DFT results

Crystal	Space group	System	Theory	Remark	Result	observed
rhombohedral Sn₄SbTe₂	R-3m, rhombohedral	-	r²SCAN+rVV10	-	volumetric mass density 6.77 g/cm³; E_coh 3.18 eV atom⁻¹; DOS at the Fermi level 0.53 per eV per atom	-
In5Bi3	I4/mcm	no spin	r²SCAN+rVV10	-	volumetric mass density 8.85 g/cm³; E_coh 2.58 eV atom⁻¹; DOS at the Fermi level 0.486 per eV per atom	-
Ti7Hg3C6	P-3m1	-	r2SCAN meta-GGA	-	volumetric mass density 8.22 g/cm³; ΔE vs. competing phases 19 meV/atom; E_coh 5.76 eV atom⁻¹; DOS at the Fermi level 0.26 per eV per atom	-
In₁₉.₂Sn₁₂Ga₆.₄O₆₂.₄ glass	-	-	r²SCAN+rVV10	a learned potential made the glass	gravimetric density 6.519 g/cm³; Young's modulus E 114.977 GPa; average cation coordination number 5.559; mean bond distance 2.093 Å; formation energy relative to the pure elements -1.814 eV atom⁻¹	-
amorphous Al79La16Ti5 oxide	-	-	r²SCAN+rVV10	a learned potential made the glass	specific mass 3.94 g/cm³	-
Cr2GaC MAX phase	P63/mmc	-	DFT (PBEsol)	-	volumetric mass density 7.17 g/cm³; DOS at the Fermi level 0.74 per eV per atom	density = 6.81 g/cm³ (theoretical density from lattice parameters)
hexagonal Zr₄AsC₂S	P-6m2, hexagonal	-	r2SCAN meta-GGA	-	volumetric mass density 6.435 g/cm³; mean nearest-neighbour (NN) spacing 2.439 Å; lattice constant a 3.453 Å; c lattice constant 12.39 Å; average distance from the C site to its 6 nearest neighbors 2.348 Å	-
amorphous Hf66Al20La14 oxide	-	-	r²SCAN+rVV10	a learned potential made the glass	gravimetric density 8.038 g/cm³; Young's modulus E 138.593 GPa; average cation coordination number 6.237; mean bond distance 2.136 Å; formation energy relative to the pure elements -3.662 eV atom⁻¹	-
cubic Mg₃N₂	Ia-3, cubic	-	r²SCAN+rVV10	-	volumetric mass density 2.76 g/cm³; ΔE vs. competing phases -383 meV/atom; E_coh 3.98 eV atom⁻¹	density = 2.71 g/cm³ (cubic, 298 K), cohesive energy = 439.58 kcal/mol (0 K)
Al–Si–O–N glass (23.4 at.% Al, 17.7 at.% Si, 36 at.% O and 23 at.% N)	-	-	a learned potential	-	specific mass 2.860 g/cm³; number density 85.069 atoms/nm³; average cation coordination number 4.162	-
triclinic Ba₄Ni₄CrO₃(PO₄)(P₂O₇)₃	P1, triclinic	-	r²SCAN+U	-	volumetric mass density 4.31 g/cm³; ΔE vs. competing phases 29 meV/atom	-
MoF4	P63/m	-	r²SCAN+U+rVV10	-	volumetric mass density 3.77 g/cm³; ΔE vs. competing phases 24 meV/atom	-
cubic Al₁₆Sb₁₅Te	I-43m, cubic	-	r2SCAN meta-GGA	-	volumetric mass density 4.20 g/cm³; ΔE vs. competing phases 37 meV/atom; E_coh 3.31 eV atom⁻¹; DOS at the Fermi level 0.21 per eV per atom	-
amorphous Ge12Si9Ga5Se74	-	-	a learned potential	-	specific mass 3.807 g/cm³; number density 31.335 atoms/nm³; average coordination number 2.536	-
CuAuCdSiTe4	I-4	-	r2SCAN meta-GGA	-	volumetric mass density 6.444 g/cm³; mean nearest-neighbour (NN) spacing 2.618 Å; lattice constant a 6.244 Å; c lattice constant 12.05 Å; mean interatomic distance between copper and its 4 nearest neighbouring atoms 2.565 Å; mean interatomic distance between gold and its 4 nearest neighbouring atoms 2.730 Å	-
tetragonal Sr₂NiPd₄Sb₃	P-4m2, tetragonal	-	r2SCAN meta-GGA	-	volumetric mass density 7.72 g/cm³	-
GeTeSe glass (atomic ratio Ge:Te:Se = 34:50:16)	-	-	r²SCAN+rVV10	a learned potential made the glass	gravimetric density 5.149 g/cm³; Young's modulus E 20.190 GPa; average coordination number 2.690; mean bond distance 2.602 Å; formation energy relative to the pure elements 0.001 eV atom⁻¹	-
TeSeO4	P42/n	-	r²SCAN+D4	-	volumetric mass density 4.90 g/cm³	TeSeO4 (Cc): density = 4.927 g/cm³ (X-ray diffraction)
tetragonal Mn₄Fe₄C	I4/mmm, tetragonal	-	r2SCAN meta-GGA	-	volumetric mass density 7.40 g/cm³; E_coh 4.27 eV atom⁻¹; DOS at the Fermi level 0.359 per eV per atom	-
monoclinic ZrVO₄	C2/m, monoclinic	-	r²SCAN+U	-	volumetric mass density 4.34 g/cm³; ΔE vs. competing phases 56 meV/atom	-
Sr7W16SbO48	P1	-	r²SCAN+U	-	volumetric mass density 7.14 g/cm³; ΔE vs. competing phases 100 meV/atom	-
hexagonal Ti₃Ta₃Mn₆Ge₅Si	P-62m, hexagonal	-	r2SCAN meta-GGA	-	volumetric mass density 8.70 g/cm³; ΔE vs. competing phases 25 meV/atom; E_coh 5.00 eV atom⁻¹	-
delta-YH2	Fm-3m	-	r2SCAN meta-GGA	-	volumetric mass density 4.292 g/cm³; mean nearest-neighbour (NN) spacing 2.252 Å; lattice constant a 5.201 Å; mean interatomic distance between yttrium and its 8 nearest neighbouring atoms 2.252 Å	density = 4.3 g/cm³, a = 5.205 Å (CaF2 type)
monoclinic ScMoO₄F	C2/m, monoclinic	-	r2SCAN meta-GGA	-	volumetric mass density 3.19 g/cm³	-